Task: estimate the MS-B86bl result for Sn₆SiO₈ (space group F4̄3m).
Answer: unit-cell volume (60 atoms) 1127 Å³

Task: estimate the LDA+U result for Co₃ZnF₈ (space group P2/m).
Answer: unit-cell volume 130.0 Å³, number of formula units Z 1 and volume per atom 10.83 Å³